{"compound": "Fr2TlAs", "space_group": "Amm2", "method": "r²SCAN with spin–orbit coupling", "spin splitting of the valence band [meV]": 130, "energy separation of the spin-split conduction bands [meV]": 130}
{"compound": "Na4LiIO6", "space_group": "C2/m, No. 12", "method": "r²SCAN with spin–orbit coupling", "spin splitting of the valence band [meV]": 0.00, "valence-band spin-splitting coefficient α [eV Å]": 0.00, "energy separation of the spin-split conduction bands [meV]": 0.00, "coefficient α of the linear-in-k spin splitting in the conduction band [eV Å]": 0.00}
{"compound": "Ca2Ti2O5Br2", "space_group": "I4/mmm, No. 139", "method": "r²SCAN with spin–orbit coupling", "spin splitting of the valence band [meV]": 0.00, "valence-band spin-splitting coefficient α [eV Å]": 0.00, "energy separation of the spin-split conduction bands [meV]": 0.00, "coefficient α of the linear-in-k spin splitting in the conduction band [eV Å]": 0.00}
{"compound": "Al2TeSeCl2", "space_group": "Cm, No. 8", "method": "r²SCAN with spin–orbit coupling", "spin splitting of the valence band [meV]": 20, "valence-band spin-splitting coefficient α [eV Å]": 0.60, "energy separation of the spin-split conduction bands [meV]": 0.00, "coefficient α of the linear-in-k spin splitting in the conduction band [eV Å]": 0.13}